First-principles data

According to r²SCAN, Rb2GaB5O10·4H2O in C2221, No. 20 has an E_hull of 13 meV/atom, an E_coh of 5.05 eV/atom and a ρ_calc of 2.53 g/cm³.
According to r²SCAN, Sr4Ca5La in P4/mmm has an E_hull of 43 meV/atom, an E_coh of 2.12 eV/atom and a ρ_calc of 2.39 g/cm³.
According to r²SCAN, RaK4H6 in Cmcm, No. 63 has an E_hull of 36 meV/atom, an E_coh of 2.04 eV/atom, a ρ_calc of 2.57 g/cm³ and a formation energy with SOC of -0.323 eV/atom.
According to r²SCAN+rVV10, C8H7BrO in Cc, No. 9 has an E_hull of 197 meV/atom, an E_coh of 4.97 eV/atom and a ρ_calc of 1.85 g/cm³.
According to r²SCAN, SnRb3F7 in Cm, No. 8 has an E_hull of 48 meV/atom, an E_coh of 3.99 eV/atom, a ρ_calc of 4.03 g/cm³ and a formation energy with SOC of -2.926 eV/atom.
At the r²SCAN+rVV10 level, ScTm2Rb3Te6 in C2/m, No. 12 (remark: 4f levels left out) shows an E_hull of 1 meV/atom and a ρ_calc of 5.54 g/cm³.
According to r²SCAN+rVV10, CHLiO2 in C2/c, No. 15 has an E_hull of 127 meV/atom, an E_coh of 4.90 eV/atom and a ρ_calc of 1.49 g/cm³.
At the r²SCAN+rVV10 level, PuCs4Cl7 in C2/m, No. 12 shows an E_hull of 94 meV/atom, an E_coh of 3.68 eV/atom, a ρ_calc of 3.61 g/cm³ and a formation energy with SOC of -2.330 eV/atom.
At the r²SCAN+rVV10 level, Pa2ICl8 in C2/m shows an E_hull of 96 meV/atom, an E_coh of 4.34 eV/atom, a ρ_calc of 3.75 g/cm³ and a formation energy with SOC of -2.004 eV/atom.
According to r²SCAN, IrK3H6 in Fm-3m, No. 225 has an E_hull of 0.0 meV/atom, an E_coh of 2.84 eV/atom, a ρ_calc of 3.62 g/cm³ and a formation energy with SOC of -0.466 eV/atom.
According to r²SCAN+rVV10, C20H14CuO10 in P-1, No. 2 has an E_hull of 193 meV/atom, an E_coh of 5.32 eV/atom and a ρ_calc of 1.94 g/cm³.
At the r²SCAN+U level, Mn2MgO4 in I41/a, No. 88 shows an E_hull of 18 meV/atom and a ρ_calc of 4.35 g/cm³.
At the r²SCAN+rVV10 level, PuTh2Ca3As6 in C2/m, No. 12 shows an E_hull of 10 meV/atom, an E_coh of 4.95 eV/atom, a ρ_calc of 6.61 g/cm³ and a formation energy with SOC of -1.510 eV/atom.
According to r²SCAN, CsGaHP3O10 in Pca21 has an E_hull of 0.0 meV/atom, an E_coh of 5.05 eV/atom and a ρ_calc of 3.28 g/cm³. In the lab, CsGaHP3O10 (orthorhombic) shows a density of 3.302 g/cm³ (calculated from X-ray cell).
According to r²SCAN+rVV10, PuTl2I4Br2 in C2/m, No. 12 has an E_hull of 47 meV/atom, an E_coh of 2.98 eV/atom, a ρ_calc of 6.27 g/cm³ and a formation energy with SOC of -1.035 eV/atom.
At the r²SCAN+rVV10 level, HgAg2CaBr6 in R3, No. 146 shows an E_hull of 40 meV/atom, an E_coh of 2.81 eV/atom, a ρ_calc of 5.47 g/cm³ and a formation energy with SOC of -0.980 eV/atom.
At the r²SCAN+rVV10 level, Ba5GeO4Br6 in C2/c shows an E_hull of 0.0 meV/atom, an E_coh of 4.89 eV/atom and a ρ_calc of 4.98 g/cm³.
According to r²SCAN, PaKO2S in P4mm, No. 99 has an E_hull of 31 meV/atom, an E_coh of 6.05 eV/atom, a ρ_calc of 5.49 g/cm³ and a formation energy with SOC of -2.891 eV/atom.
According to r²SCAN+rVV10, Li(NH3)2Br in C2/c has an E_hull of 6 meV/atom, an E_coh of 3.33 eV/atom and a ρ_calc of 1.75 g/cm³.
At the r²SCAN+U+rVV10 level, MnCs2Br4 in Pnma, No. 62 shows an E_hull of 23 meV/atom and a ρ_calc of 3.99 g/cm³. Experiment gives it a density of 3.92 g/cm³ (orthorhombic, X-ray density).
According to r²SCAN, CsK2PdF6 in P21/c has an E_hull of 50 meV/atom, an E_coh of 3.61 eV/atom and a ρ_calc of 3.75 g/cm³.
According to r²SCAN+rVV10, C20H12AgN3O3 in P-1, No. 2 has an E_hull of 374 meV/atom, an E_coh of 5.30 eV/atom and a ρ_calc of 1.81 g/cm³.
According to r²SCAN+U, MgCo4P12O36 in P1 has an E_hull of 60 meV/atom and a ρ_calc of 3.16 g/cm³.
According to r²SCAN+U, Cu3CaLi4F12 in Im-3, No. 204 has an E_hull of 9 meV/atom and a ρ_calc of 4.11 g/cm³.
According to r²SCAN, EuCaNBr in R3m, No. 160 has an E_hull of 9 meV/atom, an E_coh of 4.21 eV/atom and a ρ_calc of 5.53 g/cm³.
According to r²SCAN+U, Tl4PbPu3O12 in Im-3m has an E_hull of 178 meV/atom and a ρ_calc of 9.79 g/cm³.
According to r²SCAN+rVV10, PaTl3Te4 in Cmmm, No. 65 has an E_hull of 6 meV/atom, an E_coh of 3.61 eV/atom, a ρ_calc of 7.81 g/cm³ and a formation energy with SOC of -0.585 eV/atom.
According to r²SCAN, PdCdTeO6 in P-31c, No. 163 has an E_hull of 0.0 meV/atom, an E_coh of 3.72 eV/atom, a ρ_calc of 6.58 g/cm³ and a formation energy with SOC of -0.991 eV/atom.
At the r²SCAN+rVV10 level, C6H17Cl2N3O5Pt in P-1, No. 2 shows an E_hull of 179 meV/atom, an E_coh of 4.17 eV/atom, a ρ_calc of 2.46 g/cm³ and a formation energy with SOC of -0.544 eV/atom.
At the r²SCAN level, RbLiOsO4 in I-4 shows an E_hull of 114 meV/atom, an E_coh of 4.61 eV/atom, a ρ_calc of 4.32 g/cm³ and a formation energy with SOC of -1.499 eV/atom.
At the r²SCAN level, HfPbCa2O6 in P21/c, No. 14 shows an E_hull of 15 meV/atom, an E_coh of 5.83 eV/atom, a ρ_calc of 7.10 g/cm³ and a formation energy with SOC of -2.768 eV/atom.
At the r²SCAN+rVV10 level, C12H8CoN4 in C2/c, No. 15 shows an E_hull of 239 meV/atom, an E_coh of 5.34 eV/atom and a ρ_calc of 1.73 g/cm³.